{"compound": "ordered Cd0.75Mg0.25O", "space_group": "Pmmm", "system": "cell parameters taken from Ca3MgO4", "method": "LDA", "electronic density of states near the Fermi level (within about 0.2 eV) [states/eV per atom]": 0.103}